{"formula": "In1 Se1", "case": "sheet, bilayer, parallel stacking, Se over In", "xc": "rev-vdW-DF2", "binding energy of the two layers [J/m²]": 0.264}
{"formula": "Mo1 Te2", "case": "sheet, bilayer, parallel stacking, Te over Mo", "xc": "rev-vdW-DF2", "remark": "doubtful", "binding energy of the two layers [J/m²]": 0.321}
{"formula": "S2 Zr1", "case": "sheet, bilayer, parallel stacking, S over Zr", "xc": "SevenNet-0+D3(BJ) (machine-learned potential)", "binding energy of the two layers [J/m²]": 0.392}
{"formula": "SnS2", "case": "sheet, two layers, parallel, S over S", "xc": "PBE+D3(BJ)", "binding energy of the two layers [J/m²]": 0.188}